Computed values

Formula  Space group  Case  Method  Remark  Result
AlMn  Pm-3m  biaxial ε_∥ = +2%, (111) plane  PBEsol+DMFT  -  largest lasting moment of a d shell in the paramagnet 2.698 μB; largest instantaneous moment of a d shell 3.055 μB
Mo2MnMgO8  P2  (1,1) superlattice  r2SCAN0  -  largest spin moment on one atom 4.530 μB
InRhNiHf  F-43m  -  r²SCAN  -  volume 16.0 Å³/atom
a-Si0.64N0.31H0.05 (ρ = 2.608 g/cm³)  -  -  r2SCAN+rVV10  a learned potential made the glass; this method failed its lab check; its conductivities tend to be low  Allen-Feldman thermal conductivity at 300 K 0.861 W/(m K); thermal diffusivity at 300 K 0.455 mm²/s